Computed values

At the Boltzmann equation in r²SCAN level, cubic AgZnMn4Se8 (F-43m, no. 216) shows an average frequency-normalised phonon broadening at 300 K at the r2SCAN level of 2.2 %.